Within DFT-PBEsol, a sheet of AgSbGa2S5 (+2% biaxial strain in its plane) is found to have a mean normal membrane stress (tension positive) of 2.337 N/m.